LuPd<sub>4</sub>In [F-43m]
functional: HSE06
unit cell volume: 425.9 Å³
number of formula units Z: 4

PbZrO3 [P4mm]
functional: LDA
volume of the conventional unit cell: 70.14 Å³
number of atoms in the cell: 5
volume per atom: 14.03 Å³

YScN<sub>2</sub> [Pmmm]
functional: PBEsol
cell volume (12 atoms): 153.2 Å³

Ta<sub>2</sub>NbB<sub>6</sub> [P-3m1]
functional: r²SCAN
unit cell volume (Z = 2): 176.2 Å³

PtNi<sub>2</sub>PdGe<sub>2</sub>Si<sub>2</sub> [I4mm]
functional: PBEsol
cell volume V (Z = 4): 434.0 Å³

K4CdAs2 [R-3m]
functional: r²SCAN+rVV10
cell volume V (hexagonal axes): 789.4 Å³
number of formula units Z: 3
volume per atom: 37.59 Å³

Ca<sub>2</sub>HfTiN<sub>4</sub> [Pmm2]
functional: r²SCAN+rVV10
cell volume V (8 atoms): 115.0 Å³

Pb<sub>4</sub>SeS<sub>3</sub> [Pm-3m]
functional: PBE
unit-cell volume: 223.5 Å³
number of formula units Z: 1
volume per atom: 27.93 Å³

BaLa<sub>3</sub>Se<sub>4</sub> [P6<sub>3</sub>/mmc]
functional: r²SCAN+rVV10
cell volume (Z = 2): 475.2 Å³
volume per atom: 29.70 Å³

MgPbSSe [P-6m2]
functional: PBEsol
unit-cell volume (Z = 2): 183.9 Å³

LaTa<sub>2</sub>Sn<sub>2</sub> [I4/mmm]
functional: r²SCAN
volume of the unit cell: 240.6 Å³
number of atoms in the cell: 10
volume per atom: 24.06 Å³

InSbS<sub>3</sub> [R3m]
functional: LDA
unit-cell volume (hexagonal axes, 15 atoms): 333.0 Å³

Tl<sub>3</sub>SeCl [Pnma]
functional: r²SCAN+rVV10
conventional cell volume (20 atoms): 613.2 Å³
volume per atom: 30.66 Å³

W<sub>2</sub>MoO<sub>9</sub> [Cmmm]
functional: PET-OMAD-S (machine-learned potential)
unit cell volume: 360.2 Å³
number of atoms in the cell: 24

D022 Mn<sub>3</sub>Ga [I4/mmm]
functional: revPBE
unit-cell volume: 106.6 Å³
number of formula units Z: 2

GdGa<sub>3</sub>B<sub>3</sub> [R3m]
functional: PBEsol
unit cell volume (hexagonal axes, Z = 3): 354.8 Å³